Q: What does r2SCAN give for the Mn2V3C4 (01-12) surface [P-3m1]?
A: The surface formation energy is 1.75 J m-2.

Task: estimate the r2SCAN result for the (12-32) surface of NdAlO3 [R-3c].
Answer: surface formation energy 1.67 J m-2

Task: estimate the r2SCAN result for the InCuPd2 (11-20) surface [P3m1] (4.4-Å-thick slab).
Answer: surface formation energy 1.10 J m-2

Task: estimate the r2SCAN result for the NbTiN2 (10-14) surface [R-3m].
Answer: surface formation energy 1.33 J m-2

Q: What does r²SCAN+rVV10 give for the Pd2P3S (001) surface [P2_1]?
A: The surface formation energy is 0.82 J m-2.

Task: estimate the r2SCAN result for the SnCs2H6 (211) surface [Fm-3m].
Answer: surface formation energy 0.11 J m-2

Task: estimate the r2SCAN result for the (011) surface of CaGeSiO5 [C2/c] (ending in O over 2 O and CaO).
Answer: surface formation energy 1.50 J m-2

Q: What does r2SCAN give for the CrZn3N4 (110) surface [Pmn2_1] (ISPIN = 1)?
A: The surface formation energy is 1.09 J m-2.

Task: estimate the r2SCAN result for the Ni3BaGe2 (0001) surface [P6_3/mmc] (different surface termination, without spin polarization).
Answer: surface formation energy 1.12 J m-2

Q: What does r2SCAN give for the (100) surface of TiP2S6 [Fdd2] (ending in half a plane of S over S, P, half a plane of S and Ti)?
A: The surface formation energy is 0.18 J m-2.

Q: What does r2SCAN give for the Sc2GeTe4 (100) surface [C2/m]?
A: The surface formation energy is 0.15 J m-2.

Task: estimate the r2SCAN result for the Ni5Ca3 (10-10) surface [P6_3/mmc].
Answer: surface formation energy 1.08 J m-2

Q: What does r2SCAN give for the cesium-I (211) surface (Cs termination above Cs)?
A: The surface formation energy is 0.08 J m-2.

Q: What does r2SCAN give for the BiIn2Pr (111) surface [P4/mmm]?
A: The surface formation energy is 0.49 J m-2.

Q: What does r2SCAN give for the magnesium silicon phosphide (110) surface [Pna2_1] (MgP termination above Mg)?
A: The surface formation energy is 1.14 J m-2.

Q: What does r²SCAN+D4 give for the (100) surface of HfGeTe3 [Pnma]?
A: The surface formation energy is 0.20 J m-2.

Task: estimate the PET-MAD-S 1.6+D3(BJ) (machine-learned potential) result for the Hg4MgSe5 (100) surface [I-4m2] (6.5-Å-thick slab).
Answer: surface formation energy 0.41 J m-2

Task: estimate the r²SCAN+U result for the NiZrB2O6 (01-12) surface [R-3].
Answer: surface formation energy 0.98 J m-2

Task: estimate the r²SCAN+rVV10 result for the (01-15) surface of SrLa3Te4 [R-3m].
Answer: surface formation energy 0.70 J m-2

Task: estimate the r²SCAN+rVV10 result for the (011) surface of ZnSn2Sb2 [Imma].
Answer: surface formation energy 0.65 J m-2

Task: estimate the r2SCAN result for the (103) surface of La2Pd3Cd [Pnma].
Answer: surface formation energy 1.09 J m-2

Task: estimate the r2SCAN result for the Ga16In8PN23 (010) surface [Pm].
Answer: surface formation energy 1.41 J m-2

Task: estimate the LDA result for the (010) surface of Rb2CdZn2S4 [C2/m] (7.7 Å film) (remark: doubtful: it includes the strain energy of another functional's geometry).
Answer: surface formation energy 0.65 J m-2

Task: estimate the LDA result for the (010) surface of ZrTiMo2C4 [C2/m] (6.2 Å film) (remark: doubtful: it includes the strain energy of another functional's geometry).
Answer: surface formation energy 3.35 J m-2

Q: What does r2SCAN give for the VMn2O5 (021) surface [C2/c] (remark: may be polar)?
A: The surface formation energy is 0.81 J m-2.

Task: estimate the r2SCAN result for the Be2PtMn (110) surface [Fm-3m].
Answer: surface formation energy 1.97 J m-2

Q: What does r²SCAN+U give for the GaMnBiO5 (001) surface [Pbam] (a half layer of Bi2O2 termination above MnO2)?
A: The surface formation energy is 0.91 J m-2.

Task: estimate the r2SCAN result for the (112) surface of U2Ge3Si3 [Pmmm].
Answer: surface formation energy 1.04 J m-2

Q: What does SevenNet-l3i5 (machine-learned potential) give for the AlGaInP3 (110) surface [Cmc2_1] (11.6-Å-thick slab)?
A: The surface formation energy is 0.64 J m-2.

Q: What does r2SCAN give for the CuNiSc (031) surface [Imma] (ISPIN = 1)?
A: The surface formation energy is 1.87 J m-2.

Q: What does r2SCAN give for the La2SbN (001) surface [P2_1/m]?
A: The surface formation energy is 0.37 J m-2.

Q: What does r²SCAN+rVV10 give for a (012) slab of (C2H6)(CH4)(HCl)2(PCl2F) [P1]?
A: The surface formation energy is 0.08 J m-2.